La3Al2In4 intermetallic in C2/m | r2SCAN | volume of the unit cell (Z = 2): 486.3 Å³ | volume per atom: 27.02 Å³
vanadium cobalt germanide (V6CoGe) in Pm-3 | r2SCAN | unit-cell volume (Z = 1): 102.7 Å³
calcium tin sulfide (CaSnS2) in P2_1/m | r2SCAN+rVV10 | cell volume V: 189.3 Å³ | number of atoms in the cell: 8
PdAl2 intermetallic in P-62m | MACE-MPA-0 (machine-learned potential) | unit cell volume: 138.7 Å³ | number of formula units Z: 3